Simulation summary

Mo2O4(P2O7) (space group Pnma), F on O's site, site 4c at 0.05 0.25 0.08 | HSE06 | (+/0) donor level above the valence band: 2.52 eV | (+/0) donor level below the conduction band: 1.70 eV
monoclinic Ga₂O₃, carbon substitutional on oxygen next to a titanium substitutional on gallium | PBE0 (remark: the host may rearrange around C_O–Ti_Ga(+5); C_O–Ti_Ga(+5) may not be converged) | (5+/3+) transition level above the valence band: 2.13 eV
β-Si₃N₄ (space group P6₃/m), boron substitutional on silicon next to a magnesium substitutional on silicon | PBE0 (remark: the host may rearrange around B_Si–Mg_Si(+1)) | (+/0) donor level above the valence band: 0.56 eV
2H-SnS₂ (space group P-3m1), iron substitutional on tin | HSE06 (remark: further charges may be stable) | (4+/0) transition level above the valence band: 0.75 eV | (4+/0) transition level below the conduction band: 1.57 eV | (0/-) acceptor level above the valence band: 1.44 eV | (0/-) acceptor level below the conduction band: 0.88 eV
Ga₂TeSe₄ (space group I4/m), arsenic substitutional on selenium | HSE06 | (+/0) donor level above the valence band: 0.18 eV | (+/0) donor level below the conduction band: 2.02 eV | (0/-) acceptor level above the valence band: 0.45 eV | (0/-) acceptor level below the conduction band: 1.75 eV
BiIr₂Ti₂As (space group Pm), nitrogen substitutional on arsenic, at (0.99, 0, 0.51), Wyckoff 1a | HSE06 | (2-/3-) triple acceptor level above the valence band: 0.71 eV | (2-/3-) triple acceptor level below the conduction band: 0.53 eV
CaAl2Si2-type Cd₂BaAs₂ (space group P-3m1), arsenic on the cadmium site | r2SCAN+rVV10 with HSE06 band edges (remark: further charges may be stable) | (+/0) donor level above the valence band: 0.98 eV | (+/0) donor level below the conduction band: 0.01 eV
cubic GaSb, hydrogen in an interstitial position | r2SCAN+rVV10 with HSE06 band edges | (+/-) transition level above the valence band: 0.37 eV | (+/-) transition level below the conduction band: 0.51 eV
ZnBaAsF (space group P4/nmm), barium vacancy defect | r2SCAN with HSE06 band edges | (0/-) acceptor level above the valence band: 0.04 eV | (0/-) acceptor level below the conduction band: 0.97 eV | (-/2-) double acceptor level above the valence band: 0.15 eV | (-/2-) double acceptor level below the conduction band: 0.86 eV
Li₆NBr₃ (space group Ibca), native bromine interstitial | HSE06 | (+/0) donor level above the valence band: 1.17 eV | (+/0) donor level below the conduction band: 2.32 eV | (0/-) acceptor level above the valence band: 1.18 eV | (0/-) acceptor level below the conduction band: 2.30 eV
ZnAlAsSe (space group R3m), Si on Al's site | HSE06 (remark: further charges may be stable) | (+/0) donor level above the valence band: 2.40 eV | (+/0) donor level below the conduction band: 0.02 eV
tungstenite (WS₂) (space group P6₃/mmc), native tungsten interstitial | HSE06 | (3+/2+) triple donor level above the valence band: 0.18 eV | (3+/2+) triple donor level below the conduction band: 1.41 eV | (2+/+) double donor level above the valence band: 0.76 eV | (2+/+) double donor level below the conduction band: 0.83 eV | (+/0) donor level above the valence band: 1.14 eV | (+/0) donor level below the conduction band: 0.44 eV
Ca2MgWO6 (space group P21/c), O vacancy, site 4e at 0.26 0.72 0.45 | DD-RSH-CAM (remark: further charges may be stable) | (2+/+) double donor level above the valence band: 4.68 eV | (2+/+) double donor level below the conduction band: 1.47 eV | (+/0) donor level above the valence band: 5.13 eV
Sr₆SeS₅ (space group C2/m), fluorine substitutional on selenium | r2SCAN+rVV10 with HSE06 band edges | (+/0) donor level above the valence band: 3.21 eV | (+/0) donor level below the conduction band: 0.14 eV
MgLi₂Si (space group P-43m), magnesium vacancy defect, crystallographic site 3c, frac. coords. [0, 0.5, 0.5] | r2SCAN with HSE06 band edges | (0/-) acceptor level above the valence band: 0.01 eV | (0/-) acceptor level below the conduction band: 0.49 eV | (-/2-) double acceptor level above the valence band: 0.02 eV | (-/2-) double acceptor level below the conduction band: 0.47 eV
ZnMgSe₂ (space group P-4m2), zinc on the selenium site | DD-RSH-CAM (remark: further charges may be stable) | (4+/2+) transition level above the valence band: 0.80 eV | (4+/2+) transition level below the conduction band: 2.93 eV | (2+/+) double donor level above the valence band: 2.20 eV | (2+/+) double donor level below the conduction band: 1.52 eV | (+/0) donor level above the valence band: 2.53 eV | (+/0) donor level below the conduction band: 1.19 eV
stannite GaZn₂CuSe₄, nitrogen substitutional on selenium | r2SCAN with HSE06 band edges | (0/-) acceptor level above the valence band: 0.06 eV | (0/-) acceptor level below the conduction band: 1.74 eV
AgZn3InS5 (space group P1), S vacancy, site 1a at 0.39 0.02 0.99 | DD-RSH-CAM (remark: further charges may be stable) | (2+/0) transition level above the valence band: 1.21 eV | (2+/0) transition level below the conduction band: 1.82 eV
IrSbTe (space group P2₁3), iodine substitutional on tellurium | DD-RSH-CAM (remark: further charges may be stable) | (+/0) donor level above the valence band: 1.01 eV | (+/0) donor level below the conduction band: 0.03 eV
Al₄P₆S₁₈ (space group C2), chlorine substitutional on sulfur, crystallographic site 4c, frac. coords. [0.08, 0.02, 0.76] | HSE06 | (+/-) transition level above the valence band: 1.79 eV | (+/-) transition level below the conduction band: 1.41 eV
WSc₆O₁₂ (space group R-3), scandium vacancy defect | HSE06 | (3+/+) transition level above the valence band: 1.11 eV | (3+/+) transition level below the conduction band: 3.55 eV | (+/0) donor level above the valence band: 1.62 eV | (+/0) donor level below the conduction band: 3.04 eV
Ti₂CaO₅ (space group Pbam), titanium on the calcium site | DD-RSH-CAM (remark: further charges may be stable) | (3+/2+) triple donor level above the valence band: 2.07 eV | (3+/2+) triple donor level below the conduction band: 3.46 eV | (2+/+) double donor level above the valence band: 3.72 eV
zircon-type HfSiO₄, nitrogen substitutional on oxygen next to silicon on the hafnium site | HSE06 (remark: N_O–Si_Hf(+5) may not be converged; N_O–Si_Hf(+4) may not be converged) | (5+/4+) transition level above the valence band: 0.70 eV | (5+/4+) transition level below the conduction band: 6.54 eV
Cs3LiTi7O16 (space group P1), Li vacancy | HSE06 (remark: further charges may be stable) | (3+/-) transition level above the valence band: 0.96 eV | (3+/-) transition level below the conduction band: 3.60 eV